First-principles data

compound; symmetry; theory; result
BaSrSiO4; #19; r2SCAN; "conventional cell volume 414.4 Å³; number of atoms in the cell 28"
ferroelectric lithium tantalate; -; r2SCAN-L; conventional cell volume (hexagonal axes, Z = 6) 316.2 Å³
SnSi3CGe3; #38; MACE-MPA-0 (machine-learned potential); "conventional cell volume 321.8 Å³; number of atoms in the cell 16"
Ba3BiO; #221; r2SCAN; "conventional cell volume 161.7 Å³; number of atoms in the cell 5"